At the PBE level, cubic Cs2VPbCl6 (Fm-3m) (remark: other calculations of this phase find no net moment) shows a total magnetic moment per formula unit of 3.0 μB.
According to r2SCAN, trigonal Sc5HfIr12Al6 (P-3m1) has a total magnetic moment per formula unit of 0.00 μB.
According to r2SCAN, orthorhombic NaCd2Ta2N5 (Cmc21) has a total magnetic moment per formula unit of 0.00 μB.
According to r2SCAN, rhombohedral Sc2AsP (R-3m) has a total magnetic moment per formula unit of 0.00 μB.
According to r2SCAN, tetragonal ScHfVSiO8 (I-4m2) has a total magnetic moment per formula unit of 0.00 μB.
According to r2SCAN, trigonal In2Ti4N3 (P-3m1) has a total magnetic moment per formula unit of 0.00 μB.
At the r²SCAN+rVV10 level, PdTe2 (P-3m1) shows a total magnetic moment per formula unit of 0.00 μB.
According to r²SCAN+rVV10, tetragonal Ni4MnFe3 (I4/mmm) (remark: doubtful: it relaxed to a cell whose proportions differ from the given one's by over 8%) has a total magnetic moment per formula unit of 15.35 μB.
According to r2SCAN, orthorhombic TlZnCl3 (Pnma) has a total magnetic moment per formula unit of 0.00 μB.
According to r2SCAN, tetragonal LaFeSi (P4/nmm) has a total magnetic moment per formula unit of 0.00 μB.
According to r²SCAN+rVV10, cubic K3LiMg4Te4Cl4 (P-43m) has a total magnetic moment per formula unit of 0.00 μB.
According to HSE06, LaCuO3 (R-3c) has a total magnetic moment per formula unit of 0.00 μB.